Computed values

| Crystal | Space group | Method | Result |
|---|---|---|---|
| ordered Cs$_{0.75}$Rb$_{0.25}$H | Pm$\bar{3}$m, cubic | SevenNet-0+D3(BJ) (machine-learned potential) | unit cell volume (8 atoms) 241.9 Å³; volume per atom 30.23 Å³ |
| Sn2HfTe6 | C2/m | optPBE-vdW | volume of the conventional unit cell (Z = 2) 600.8 Å³ |